Simulation summary

DFT (r2SCAN) run on AlCu2SeS2 (space group Cc, monoclinic) finished: Al-site Vzz = -1.19 ×10²¹ V/m², asymmetry parameter η of the Al EFG tensor = 0.82, modulus of the aluminum nuclear quadrupole coupling e²Qq/h = 4.21 MHz, highest zero-field quadrupole resonance frequency of the Al nuclei = 1.15 MHz, Se-site Vzz = -7.38 ×10²¹ V/m², asymmetry parameter η of the Se EFG tensor = 0.69
DFT (r2SCAN) run on YLa3S4 (space group Cmmm, orthorhombic) finished: Y-site Vzz = 0.59 ×10²¹ V/m², asymmetry parameter η of the Y EFG tensor = 0.19
r²SCAN+U run on Tl2Ba3SrCu2HgO10 (space group I4mm) finished: Sr-site Vzz = 1.17 ×10²¹ V/m², asymmetry parameter η of the Sr EFG tensor = 0.00, modulus of the strontium nuclear quadrupole coupling e²Qq/h = 8.65 MHz, highest zero-field quadrupole resonance frequency of the Sr nuclei = 1.44 MHz
DFT (r2SCAN) run on MgB2S4 (space group P21/c, monoclinic) finished: Mg-site Vzz = -1.83 ×10²¹ V/m², asymmetry parameter η of the Mg EFG tensor = 0.71, modulus of the magnesium nuclear quadrupole coupling e²Qq/h = 8.81 MHz, highest zero-field quadrupole resonance frequency of the Mg nuclei = 2.44 MHz
DFT (r2SCAN) run on SnPd6Sc (space group P4/mmm, tetragonal) finished: Sc-site Vzz = -1.16 ×10²¹ V/m², asymmetry parameter η of the Sc EFG tensor = 0.00, modulus of the scandium nuclear quadrupole coupling e²Qq/h = 6.15 MHz, highest zero-field quadrupole resonance frequency of the Sc nuclei = 1.32 MHz, Sn-site Vzz = 2.55 ×10²¹ V/m², asymmetry parameter η of the Sn EFG tensor = 0.00
DFT (r2SCAN) run on Ag2PdSr5 (space group Pbam, orthorhombic) finished: Pd-site Vzz = -6.66 ×10²¹ V/m², asymmetry parameter η of the Pd EFG tensor = 0.37, modulus of the palladium nuclear quadrupole coupling e²Qq/h = 106 MHz, highest zero-field quadrupole resonance frequency of the Pd nuclei = 31.1 MHz, Ag-site Vzz = -1.63 ×10²¹ V/m², asymmetry parameter η of the Ag EFG tensor = 0.02
DFT (r2SCAN) run on CuSr2Te2F2 (space group P-4m2, tetragonal) finished: Sr-site Vzz = 1.90 ×10²¹ V/m², asymmetry parameter η of the Sr EFG tensor = 0.99, modulus of the strontium nuclear quadrupole coupling e²Qq/h = 14.0 MHz, highest zero-field quadrupole resonance frequency of the Sr nuclei = 2.13 MHz, Cu-site Vzz = 2.50 ×10²¹ V/m², asymmetry parameter η of the Cu EFG tensor = 0.00
DFT (r2SCAN) run on YMg8Ag4 (space group I4/mmm) finished: Y-site Vzz = -0.67 ×10²¹ V/m², asymmetry parameter η of the Y EFG tensor = 0.00, Ag-site Vzz = 5.08 ×10²¹ V/m², asymmetry parameter η of the Ag EFG tensor = 0.76
r²SCAN+rVV10 run on LaPoBr (space group Pnma, orthorhombic) finished: Br-site Vzz = 7.92 ×10²¹ V/m², asymmetry parameter η of the Br EFG tensor = 0.23, modulus of the bromine nuclear quadrupole coupling e²Qq/h = 59.1 MHz, highest zero-field quadrupole resonance frequency of the Br nuclei = 29.8 MHz
DFT (r2SCAN) run on RbVOF4 (space group P21/c) finished: Rb-site Vzz = -1.84 ×10²¹ V/m², asymmetry parameter η of the Rb EFG tensor = 0.25, modulus of the rubidium nuclear quadrupole coupling e²Qq/h = 5.94 MHz, highest zero-field quadrupole resonance frequency of the Rb nuclei = 3.00 MHz, V-site Vzz = 1.37 ×10²¹ V/m², asymmetry parameter η of the V EFG tensor = 0.94
DFT (r2SCAN) run on AlNi3Ca2P4 (space group P-4m2, tetragonal) finished: Ca-site Vzz = 0.85 ×10²¹ V/m², asymmetry parameter η of the Ca EFG tensor = 0.36, modulus of the calcium nuclear quadrupole coupling e²Qq/h = 0.836 MHz, highest zero-field quadrupole resonance frequency of the Ca nuclei = 0.177 MHz, Al-site Vzz = -0.32 ×10²¹ V/m², asymmetry parameter η of the Al EFG tensor = 0.00
DFT (r2SCAN) run on CsSnSbF6 (space group P3) finished: Sb-site Vzz = -35.4 ×10²¹ V/m², asymmetry parameter η of the Sb EFG tensor = 0.00, modulus of the antimony nuclear quadrupole coupling e²Qq/h = 465 MHz, highest zero-field quadrupole resonance frequency of the Sb nuclei = 139 MHz
DFT (r2SCAN) run on NbInCoS3 (space group P21/m, monoclinic) finished: Co-site Vzz = 3.46 ×10²¹ V/m², asymmetry parameter η of the Co EFG tensor = 0.70, modulus of the cobalt nuclear quadrupole coupling e²Qq/h = 35.1 MHz, highest zero-field quadrupole resonance frequency of the Co nuclei = 7.14 MHz, In-site Vzz = 4.82 ×10²¹ V/m², asymmetry parameter η of the In EFG tensor = 0.93
DFT (r2SCAN) run on Sc6SbAs2Te3 (space group C2/m, monoclinic) finished: Sb-site Vzz = 2.25 ×10²¹ V/m², asymmetry parameter η of the Sb EFG tensor = 0.09, modulus of the antimony nuclear quadrupole coupling e²Qq/h = 29.5 MHz, highest zero-field quadrupole resonance frequency of the Sb nuclei = 8.83 MHz, As-site Vzz = -1.06 ×10²¹ V/m², asymmetry parameter η of the As EFG tensor = 0.09
DFT (r2SCAN) run on monoclinic ZrO2 (space group P21/c) finished: Zr-site Vzz = 5.54 ×10²¹ V/m², asymmetry parameter η of the Zr EFG tensor = 0.05, modulus of the zirconium nuclear quadrupole coupling e²Qq/h = 23.6 MHz, highest zero-field quadrupole resonance frequency of the Zr nuclei = 7.07 MHz
r²SCAN+U run on MnSn2SbO8 (space group Cmmm) finished: Sb-site Vzz = -3.20 ×10²¹ V/m², asymmetry parameter η of the Sb EFG tensor = 0.14, modulus of the antimony nuclear quadrupole coupling e²Qq/h = 42.0 MHz, highest zero-field quadrupole resonance frequency of the Sb nuclei = 12.5 MHz
DFT (r2SCAN) run on Nb5S4 (space group I4/m, tetragonal) finished: S-site Vzz = 1.92 ×10²¹ V/m², asymmetry parameter η of the S EFG tensor = 0.70, modulus of the sulfur nuclear quadrupole coupling e²Qq/h = 3.23 MHz, highest zero-field quadrupole resonance frequency of the S nuclei = 1.74 MHz
r²SCAN+rVV10 run on GdCsSiS4 (space group P212121, orthorhombic) finished: Cs-site Vzz = 6.78 ×10²¹ V/m², asymmetry parameter η of the Cs EFG tensor = 0.29, modulus of the cesium nuclear quadrupole coupling e²Qq/h = 0.563 MHz, highest zero-field quadrupole resonance frequency of the Cs nuclei = 0.120 MHz, Gd-site Vzz = -7.65 ×10²¹ V/m², asymmetry parameter η of the Gd EFG tensor = 0.81
DFT (r2SCAN) run on InTiHf2N (space group P4/mmm, tetragonal) finished: Hf-site Vzz = -31.0 ×10²¹ V/m², asymmetry parameter η of the Hf EFG tensor = 0.00, modulus of the hafnium nuclear quadrupole coupling e²Qq/h = 2524 MHz, highest zero-field quadrupole resonance frequency of the Hf nuclei = 541 MHz, Ti-site Vzz = -9.17 ×10²¹ V/m², asymmetry parameter η of the Ti EFG tensor = 0.00
r²SCAN+rVV10 run on anti-Ruddlesden–Popper Ba4As2O finished: As-site Vzz = -6.35 ×10²¹ V/m², asymmetry parameter η of the As EFG tensor = 0.00, modulus of the arsenic nuclear quadrupole coupling e²Qq/h = 47.7 MHz, highest zero-field quadrupole resonance frequency of the As nuclei = 23.9 MHz, O-site Vzz = 5.29 ×10²¹ V/m², asymmetry parameter η of the O EFG tensor = 0.00
DFT (r2SCAN) run on Al4GaBa2Ge3 (space group P-4m2, tetragonal) finished: Ba-site Vzz = -0.97 ×10²¹ V/m², asymmetry parameter η of the Ba EFG tensor = 0.15, modulus of the barium nuclear quadrupole coupling e²Qq/h = 5.51 MHz, highest zero-field quadrupole resonance frequency of the Ba nuclei = 2.77 MHz, Ga-site Vzz = -6.76 ×10²¹ V/m², asymmetry parameter η of the Ga EFG tensor = 0.00
r²SCAN+rVV10 run on CoAl2Se4 (space group R-3m) finished: Co-site Vzz = 9.28 ×10²¹ V/m², asymmetry parameter η of the Co EFG tensor = 0.43, modulus of the cobalt nuclear quadrupole coupling e²Qq/h = 94.2 MHz, highest zero-field quadrupole resonance frequency of the Co nuclei = 19.8 MHz, Al-site Vzz = -2.30 ×10²¹ V/m², asymmetry parameter η of the Al EFG tensor = 0.01
DFT (r2SCAN) run on V2Pt3S8 (space group Pbam, orthorhombic) finished: V-site Vzz = -3.98 ×10²¹ V/m², asymmetry parameter η of the V EFG tensor = 0.92, modulus of the vanadium nuclear quadrupole coupling e²Qq/h = 5.00 MHz, highest zero-field quadrupole resonance frequency of the V nuclei = 0.974 MHz
r²SCAN+U+rVV10 run on AuFe2TlCl8 (space group P-1, triclinic) finished: Tl-site Vzz = -8.46 ×10²¹ V/m², asymmetry parameter η of the Tl EFG tensor = 0.69, Fe-site Vzz = 4.65 ×10²¹ V/m², asymmetry parameter η of the Fe EFG tensor = 0.37
r²SCAN+rVV10 run on C12H12N2O2 (space group C2/c, monoclinic) finished: O-site Vzz = 25.5 ×10²¹ V/m², asymmetry parameter η of the O EFG tensor = 0.50, modulus of the oxygen nuclear quadrupole coupling e²Qq/h = 15.8 MHz, highest zero-field quadrupole resonance frequency of the O nuclei = 4.53 MHz, N-site Vzz = 3.38 ×10²¹ V/m², asymmetry parameter η of the N EFG tensor = 0.31
r²SCAN+U run on RuPdMnO6 (space group C2/c, monoclinic) finished: Mn-site Vzz = -2.44 ×10²¹ V/m², asymmetry parameter η of the Mn EFG tensor = 0.67, modulus of the manganese nuclear quadrupole coupling e²Qq/h = 19.4 MHz, highest zero-field quadrupole resonance frequency of the Mn nuclei = 5.43 MHz, Ru-site Vzz = 2.56 ×10²¹ V/m², asymmetry parameter η of the Ru EFG tensor = 0.75
DFT (r2SCAN) run on Li2ScPuSe4 (space group P2/m) finished: Sc-site Vzz = -0.62 ×10²¹ V/m², asymmetry parameter η of the Sc EFG tensor = 0.80, modulus of the scandium nuclear quadrupole coupling e²Qq/h = 3.32 MHz, highest zero-field quadrupole resonance frequency of the Sc nuclei = 0.663 MHz
DFT (r2SCAN) run on Rh2HfGe (space group I4/mmm) finished: Rh-site Vzz = -2.77 ×10²¹ V/m², asymmetry parameter η of the Rh EFG tensor = 0.00, Hf-site Vzz = -9.47 ×10²¹ V/m², asymmetry parameter η of the Hf EFG tensor = 0.00, modulus of the hafnium nuclear quadrupole coupling e²Qq/h = 772 MHz, highest zero-field quadrupole resonance frequency of the Hf nuclei = 165 MHz
DFT (r2SCAN) run on AlPdY2 (space group P4/mmm, tetragonal) finished: Y-site Vzz = 2.07 ×10²¹ V/m², asymmetry parameter η of the Y EFG tensor = 0.54, Pd-site Vzz = 3.70 ×10²¹ V/m², asymmetry parameter η of the Pd EFG tensor = 0.00, modulus of the palladium nuclear quadrupole coupling e²Qq/h = 59.1 MHz, highest zero-field quadrupole resonance frequency of the Pd nuclei = 17.7 MHz
r²SCAN+rVV10 run on GdSeI (space group Pmmn, orthorhombic) finished: I-site Vzz = -11.7 ×10²¹ V/m², asymmetry parameter η of the I EFG tensor = 0.21, modulus of the iodine nuclear quadrupole coupling e²Qq/h = 195 MHz, highest zero-field quadrupole resonance frequency of the I nuclei = 58.1 MHz
DFT (r2SCAN) run on Ni2CuTe4 (space group Fd-3m, cubic) finished: Cu-site Vzz = 0.00 ×10²¹ V/m², Ni-site Vzz = -1.78 ×10²¹ V/m², asymmetry parameter η of the Ni EFG tensor = 0.00, modulus of the nickel nuclear quadrupole coupling e²Qq/h = 6.99 MHz, highest zero-field quadrupole resonance frequency of the Ni nuclei = 3.49 MHz
r²SCAN+rVV10 run on NbSe2S (space group P21/m) finished: Nb-site Vzz = 8.05 ×10²¹ V/m², asymmetry parameter η of the Nb EFG tensor = 0.01, modulus of the niobium nuclear quadrupole coupling e²Qq/h = 62.3 MHz, highest zero-field quadrupole resonance frequency of the Nb nuclei = 10.4 MHz, S-site Vzz = 2.51 ×10²¹ V/m², asymmetry parameter η of the S EFG tensor = 0.52